With r²SCAN+rVV10, we obtain for Ba3Se2S [C2/c] an electron effective mass along an axis tilted 5 degrees from [101] of 0.42 mₑ, an effective electron mass in the b direction of 0.43 mₑ and an electron effective mass along an axis tilted 5 degrees from [10−1] of 0.44 mₑ.
With r²SCAN+U, we obtain for triclinic BaSrYWO6 [P-1, triclinic] a Ba 5p orbital occupancy per atom of 5.9, an occupied Ba 5p band center relative to the valence band maximum of -12.68 eV, an Y 4d orbital occupancy per atom of 1.3, an occupied Y 4d band center relative to the valence band maximum of -4.51 eV, a W 5d orbital occupancy per atom of 3.2 and an occupied W 5d band center relative to the valence band maximum of -5.22 eV.
Calculations on electrons in ordered Hf0.5Zr0.5O2 [P21/c, monoclinic] with r²SCAN+SOC yield an absolute Seebeck coefficient S(T = 600 K) at doping level N = 1e+18 cm⁻³ of -756 μV/K, an absolute Seebeck coefficient S(T = 600 K) at doping level N = 1e+19 cm⁻³ of -558 μV/K, an absolute Seebeck coefficient S(T = 600 K) at doping level N = 1e+20 cm⁻³ of -364 μV/K and an absolute Seebeck coefficient S(T = 600 K) at doping level N = 1e+21 cm⁻³ of -193 μV/K.
With r²SCAN, we obtain for hexagonal ZrAgGa [P-62m, hexagonal] a volume-normalised absorption cross-section of a small spherical particle in water over 400–700 nm of 17 μm²/μm³ and a volume-normalised absorption cross-section of a small spherical particle in water over 700–1350 nm of 4.2 μm²/μm³.
Calculations on rhombohedral Ca3SeF3 [R-3, rhombohedral] with HSE06 yield a calculated E_g of 1.59 eV.
Calculations on monoclinic Sr4Pd2Zn [Cm, monoclinic] with r²SCAN yield a shortest Pd–Zn bond length of 2.63 Å, a d_NN(Pd–Pd) of 2.89 Å, a shortest Sr–Pd bond length of 3.07 Å and a shortest Sr–Zn bond length of 3.15 Å.
Calculations on I41/amd TaBO4(110) on P63mc BeO(10-10) with r²SCAN+rVV10 yield an ideal work of separation of 0.565 J/m², a shortest distance across the interface of 1.87 Å and an interfacial dipole energy of -1.47 eV.
Calculations on a random alloy of Gd2Ti1.5Sn0.5O7 [Fd-3m, cubic] with r²SCAN yield a mean abs. μ_spin in Gd spheres of 6.83 Bohr magnetons.
Calculations on Cu on Mg's site in beta-Mg2P2O7 [C2/m] (in the growth that favours it most) with r²SCAN with HSE06 band edges yield a formation energy ΔE_f with the Fermi level at the center of the bandgap of 0.31 eV.
With r²SCAN+rVV10, we obtain for triclinic C12H10I3N2Sb [P-1, triclinic] a heat of formation of -0.04 eV per atom.
Calculations on Ba2FeIr3O12 [R-3m] with r²SCAN yield a ρλ figure of merit along the worst transport axis of 71.6 ×10⁻¹⁶ Ω m² and a charge-current spin polarization P_j of -88 %.
With r²SCAN, we obtain for orthorhombic BaSrCuO3 [Imm2, orthorhombic] a conduction-band effective mass of 1.60 mₑ.
Calculations on electrons in rhombohedral ZnAlAsSe [R3m, rhombohedral] with HSE06+SOC yield a highest power factor normalised by the relaxation time at 300 K of 6.2 ×10¹⁰ W/(m K² s), a highest power factor normalised by the relaxation time at 600 K of 23 ×10¹⁰ W/(m K² s) and a highest power factor normalised by the relaxation time at 900 K of 50 ×10¹⁰ W/(m K² s).
With HSE06, we obtain for orthorhombic PbSn3Te4 [Cmmm, orthorhombic] a calculated direct gap E_g^dir of 0.24 eV and a calculated E_g (with SOC) of 0.00 eV.
With r²SCAN, we obtain for Mo2Cr [Cmcm] a net magnetization of 0.00 μB per atom.
Calculations on monoclinic YbV(AsO4)2 [C2/m, monoclinic] with r²SCAN+U yield an Yb magnetic moment of -0.76 Bohr magnetons and a V magnetic moment of 1.37 Bohr magnetons.